Formula; Space group; Theory; Remark; Energy relative to the P2/c order [meV/atom]
GaTaO4; P1; AM05; doubtful: it includes the strain energy of another functional's geometry; 37.68
InNbO4; Cc; HISS; doubtful: it includes the strain energy of another functional's geometry; 70.01